Computed values

PBE+D3(BJ) gives ordered MgI$_{1.75}$Br$_{0.25}$ in #156 a cell volume of 392.7 Å³ and a number of atoms in the cell of 12. r2SCAN+D4 gives BiAlTeO6 in P312 a cell volume of 111.1 Å³, a number of formula units Z of 1 and a volume per atom of 12.35 Å³. HSE gives MnPt$_2$Ga in #225 a cell volume of 239.9 Å³ and a number of formula units Z of 4. r²SCAN gives YIn$_2$GaN$_4$ in #8 a cell volume of 242.0 Å³, a number of atoms in the cell of 16 and a volume per atom of 15.13 Å³. r²SCAN predicts that Hf$_2$ZrB$_6$ in #191 has a cell volume of 90.09 Å³ and a number of atoms in the cell of 9. LDA predicts that Ti3Ge5As in C2 has a cell volume (Z = 2) of 273.7 Å³. GGA-PBEsol gives Cs$_2$Tl$_2$BrCl$_5$ in #107 a cell volume (20 atoms) of 691.0 Å³. r2SCAN+U predicts that GeVO$_4$ in #82 has a cell volume (Z = 2) of 213.8 Å³. vdW-DF2 predicts that Ti$_6$In$_2$N in #164 has a cell volume of 155.4 Å³, a number of atoms in the cell of 9 and a volume per atom of 17.27 Å³. GGA-PBE predicts that Na2MgGe in P63/mmc has a cell volume (8 atoms) of 196.6 Å³. r2SCAN+rVV10 gives MgCu$_2$HfTe$_4$ in #121 a cell volume (Z = 2) of 470.9 Å³. r²SCAN gives ZrHg$_3$SiTe in #129 a cell volume of 299.6 Å³ and a number of atoms in the cell of 12. r2SCAN+rVV10 predicts that C8H6CuN3 in P21/c has a cell volume (Z = 4) of 678.2 Å³. PET-OMat-S (machine-learned potential) gives LiS in #194 a cell volume of 131.1 Å³, a number of atoms in the cell of 8 and a volume per atom of 16.39 Å³. SevenNet-l3i5 (machine-learned potential) gives η-Hf$_3$N$_2$ in #166 a cell volume (hexagonal axes) of 209.8 Å³, a number of formula units Z of 3 and a volume per atom of 13.99 Å³. r²SCAN gives PbIn$_3$O$_6$ in #148 a cell volume (hexagonal axes) of 839.4 Å³, a number of formula units Z of 6 and a volume per atom of 13.99 Å³.